DFT results

[r2SCAN+U] SrCaFe(PO4)2 [#2]: average net Bader charge per Sr atom = 1.71 e, average net Bader charge per Ca atom = 1.63 e, average net Bader charge per Fe atom = 1.51 e, average net Bader charge per P atom = 3.86 e, average net Bader charge per O atom = -1.57 e
[DFT-r2SCAN] Nb5B2As [#140]: average net Bader charge per Nb atom = 0.86 e, average net Bader charge per B atom = -1.36 e, average net Bader charge per As atom = -1.56 e
[r2SCAN+U] LiFeP3O9 [#19]: average net Bader charge per Li atom = 0.92 e, average net Bader charge per Fe atom = 1.58 e, average net Bader charge per P atom = 3.88 e, average net Bader charge per O atom = -1.57 e
[DFT-r2SCAN] TiCoCu [Cmcm]: average net Bader charge per Ti atom = 1.35 e, average net Bader charge per Co atom = -0.97 e, average net Bader charge per Cu atom = -0.38 e
[r2SCAN+U+rVV10] K3Ti2Cl9 [#36]: average net Bader charge per K atom = 0.89 e, average net Bader charge per Ti atom = 1.89 e, average net Bader charge per Cl atom = -0.72 e